Calculated properties

| Crystal | Space group | Functional | Magnetization [T] |
|---|---|---|---|
| LiMnF4·H2O | Pnma | r2SCAN+U | 0.53 |